monoclinic La4S2TeSeH4 in #12, +2.4% biaxial strain in the (001) plane by DFT-r2SCAN -> static relative permittivity 16.6
NaLiAl2Te4 in I-4 by DFT-r2SCAN -> static relative permittivity 7.7
orthorhombic TaCa2RbO5 in #71 by DFT-PBEsol -> static relative permittivity 23.2
cubic TiCs2I6 in #225 by DFT-PBEsol (remark: doubtful) -> static relative permittivity 11.8
rhombohedral Cs3PS3 in #160 by DFT-r2SCAN -> static relative permittivity 8.8
rhombohedral HfZnLa2O6 in #148, on the lattice of La2ZnPtO6 by DFT-PBEsol -> static relative permittivity 57.2
monoclinic Pd2Rb4AsP3 in #6 by DFT-r2SCAN (remark: doubtful) -> static relative permittivity 10.9
xenotime-type ScAsO4 by DFT-HSE06 -> static relative permittivity 12.7
tetragonal Sn2HgMgP4 in #82 by r²SCAN and r²SCAN+rVV10 -> static relative permittivity 13.8
monoclinic V2SnBaO8 in #12 by DFT-r2SCAN -> static relative permittivity 11.2
rhombohedral GaSc3O6 in #148 by DFT-r2SCAN -> static relative permittivity 13.9
orthorhombic CuMgP in #62 by DFT-r2SCAN -> static relative permittivity 21.8